First-principles data

## TiGeO₄ in #113
r2SCAN+rVV10 results
volume of the unit cell: 118.0 Å³
number of atoms in the cell: 12
volume per atom: 9.830 Å³

## MoPd₃ in #139
MACE-MPA-0 (machine-learned potential) results
volume of the unit cell: 122.3 Å³
number of formula units Z: 2

## iron difluoride (FeF₂) in #70
r2SCAN+U results
volume of the conventional unit cell: 326.2 Å³
number of formula units Z: 8

## ytterbium(II) telluride (YbTe) in #194
DFT-PBE results
unit cell volume: 253.0 Å³
number of formula units Z: 4
volume per atom: 31.62 Å³